crystal & space group & theory & remark & result \\
\hline
CmO2 & No. 225 & DFT (PBEsol) & - & unit cell volume (12 atoms) 153.8 Å³ \\
Cd1 Cs1 In1 Te3 & No. 15 & BEEF-vdW & - & unit cell volume 4187 Å³; number of atoms in the cell 96; volume per atom 43.61 Å³ \\
In1 Se6 Tl1 Zn3 & No. 146 & r2SCAN meta-GGA & - & unit cell volume (hexagonal axes, 33 atoms) 853.3 Å³ \\
Al1 B4 Mo1 & No. 71 & r2SCAN meta-GGA & - & unit cell volume 102.6 Å³; number of formula units Z 2; volume per atom 8.550 Å³ \\
TiAl2 & P6/mmm & DFT (PBEsol) & - & unit cell volume 47.36 Å³; number of atoms in the cell 3; volume per atom 15.79 Å³ \\
Ru2AgCu3 & Amm2 & AM05 & - & unit cell volume (Z = 2) 157.8 Å³; volume per atom 13.15 Å³ \\
Hg2 Sb1 Zr1 & No. 119 & PET-MAD-S 1.6 (machine-learned potential) & - & unit cell volume 177.7 Å³; number of formula units Z 2; volume per atom 22.22 Å³ \\
AgInSn & R3m & SevenNet-0 (machine-learned potential) & doubtful: it relaxed to a cell whose proportions differ from the given one's by over 8% & unit cell volume (hexagonal axes, Z = 3) 219.7 Å³ \\
Al2 C2 Cr3 Mo1 & No. 156 & PET-OMat-S (machine-learned potential) & - & unit cell volume (Z = 1) 93.85 Å³; volume per atom 11.73 Å³ \\
CdI2-type VBr2 & P-3m1 & PET-OMat-S+D3(BJ) (machine-learned potential) & not the ground state & unit cell volume 74.22 Å³; number of atoms in the cell 3 \\
Al1 As2 Ga3 P1 Sb1 & No. 6 & GFN1-xTB (tight binding) & - & unit cell volume 192.9 Å³; number of atoms in the cell 8 \\
Co1 Ni2 S2 Sn2 & No. 12 & PET-OMat-S (machine-learned potential) & - & unit cell volume 228.5 Å³; number of formula units Z 2 \\
Cu1 Rb2 Sb4 Zn3 & No. 132 & r2SCAN+rVV10 & - & unit cell volume (Z = 2) 544.4 Å³ \\
Al2 As3 Ga1 & No. 8 & PET-OMAD-S (machine-learned potential) & - & unit cell volume (12 atoms) 274.3 Å³ \\
Sc3 Se1 Te2 & No. 12 & r2SCAN+rVV10 & - & unit cell volume 564.2 Å³; number of formula units Z 4 \\
Cd1 S1 Se1 Zn1 & No. 160 & DFT (PBEsol) & - & unit cell volume (hexagonal axes) 282.1 Å³; number of atoms in the cell 12 \\
Si4 Ta1 Ti3 & No. 6 & HSE06 hybrid DFT & - & unit cell volume (Z = 1) 117.3 Å³ \\
Cu1 Ge1 Ti1 & No. 186 & PET-OMAD-S (machine-learned potential) & - & unit cell volume (6 atoms) 84.60 Å³; volume per atom 14.10 Å³ \\
F5 K1 Li1 Pd1 & No. 15 & r2SCAN meta-GGA & - & unit cell volume (32 atoms) 484.5 Å³; volume per atom 15.14 Å³ \\
I4 Na1 Rb2 Tl1 & No. 10 & SevenNet-0+D3(BJ) (machine-learned potential) & - & unit cell volume (8 atoms) 344.2 Å³ \\
Sc4Pd2AgAu & R-3m & r2SCAN meta-GGA & - & unit cell volume (hexagonal axes) 449.8 Å³; number of atoms in the cell 24 \\
Ga2Al3N5 & R3m & r2SCAN meta-GGA & - & unit cell volume (hexagonal axes, 30 atoms) 324.2 Å³ \\
Al2 Cu2 S3 Se1 & No. 5 & r2SCAN meta-GGA & - & unit cell volume 305.8 Å³; number of formula units Z 2; volume per atom 19.11 Å³ \\
Cd1 Ge2 Se1 Te2 & No. 156 & DFT-LDA & - & unit cell volume (6 atoms) 146.8 Å³ \\